{"compound": "Sr10MgRu4O20", "space_group": "I4/m", "method": "r²SCAN and HSE06", "strongest IR peak position [cm⁻¹]": 656, "IR intensity of the most intense mode [km/mol]": 12280, "infrared intensity sum [km/mol]": 53521, "highest polar LO phonon frequency [cm⁻¹]": 770}
{"compound": "SnSi5N8", "space_group": "F-43m", "method": "DFT (PBEsol)", "formation enthalpy [eV atom⁻¹]": -0.87}
{"compound": "VSb3Se8", "space_group": "R-3m", "system": "temp. 300 K", "method": "r²SCAN+rVV10", "remark": "metallic, and in good metals electrons carry most of the heat; the lattice part leaves out scattering by electrons, so may be too high", "lattice thermal conductivity κ_L in the a direction [W/(m·K)]": 8.6, "lattice thermal conductivity κ_l in the b direction [W/(m·K)]": 8.6, "κ_ph ∥ c [W/(m·K)]": 1.5}
{"compound": "Rh(111) on YVO4(110) (zircon structure)", "method": "r²SCAN+rVV10", "remark": "this method failed a lab check: a work of adhesion's change between two substrates", "W_sep [J/m²]": 1.04, "interfacial work of adhesion (bounded above by 2γ of the metal) [J/m²]": 1.04, "contact angle (CA) [deg]": 128}
{"compound": "Cs2PbZn2Te4", "space_group": "C2/m", "method": "DFT (PBEsol)", "remark": "doubtful", "average high-frequency dielectric constant": 8.018, "orientationally averaged refractive index in the long-wavelength limit": 2.832}
{"compound": "magnesium germanium nitride (MgGeN2)", "space_group": "R-3m", "method": "hybrid DFT (HSE06)", "electron effective mass [m_e]": 0.39}
{"compound": "amorphous SnO2-Al2O3-GeO2 (molar ratio 67.9:23.5:8.6)", "method": "r²SCAN+rVV10", "remark": "a learned potential made the glass", "mass per unit volume [g/cm³]": 5.472, "elastic modulus [GPa]": 143.576, "⟨CN_cation⟩": 5.420, "mean bond length [Å]": 1.974, "per-atom formation energy [eV atom⁻¹]": -2.237}
{"compound": "cubic AlAs(110) on top of tetragonal AlInP2(100) [zincblende (110)], coincidence cell 3", "method": "r²SCAN+rVV10", "W_sep [J/m²]": 1.16, "shortest interatomic distance across the interface [Å]": 2.34, "dipole-induced energy shift at the interface [eV]": -0.13}
{"compound": "MgCoIn4", "space_group": "Pmma", "method": "DFT (r2SCAN)", "n(Co 3d) per atom summed over filled states": 8.1, "mean energy of the filled cobalt 3d states measured from the Fermi level [eV]": -1.38, "n(In 5s) per atom summed over filled states": 1.2, "mean energy of the filled indium 5s states measured from the Fermi level [eV]": -5.59, "n(In 5p) per atom summed over filled states": 2.2, "mean energy of the filled indium 5p states measured from the Fermi level [eV]": -3.44}
{"compound": "CsCdAuSe2", "space_group": "Cmme", "method": "hybrid DFT (HSE06)", "calculated E_gap [eV]": 2.74}
{"compound": "MnSc2O4", "space_group": "Fd-3m", "method": "r²SCAN+U", "magnetic moment per atom [μB per atom]": 0.00}
{"compound": "GaSb1−xAsx (x = 0.244)", "space_group": "F-43m", "system": "statistically disordered mixed crystal", "method": "hybrid DFT (HSE06)", "band gap from the valence band maximum to the conduction band edge at L [eV]": 1.09}
{"compound": "Y4PtAsS2", "space_group": "P2/m", "method": "DFT (r2SCAN)", "electric field gradient (EFG) V_zz at arsenic nuclei [×10²¹ V/m²]": -1.88, "As-site field-gradient asymmetry parameter": 0.59, "absolute value of the nuclear quadrupole coupling constant of arsenic [MHz]": 14.2, "highest As NQR frequency [MHz]": 7.48}
{"compound": "Fe5Al6", "space_group": "Immm", "system": "(001) surface, 17.7 Å film", "method": "optB86b-vdW", "calculated E_gap [eV]": 0.00}
{"compound": "cubic CdS(110) on top of orthorhombic SrHfO3(001)", "method": "r²SCAN+rVV10", "W_sep [J/m²]": 1.22, "shortest interatomic distance across the interface [Å]": 2.32, "dipole-induced potential shift at the interface [eV]": 0.778}
{"compound": "Co2VSe4", "space_group": "C2/m", "method": "DFT (r2SCAN)", "N(E_F) [per eV per atom]": 0.37}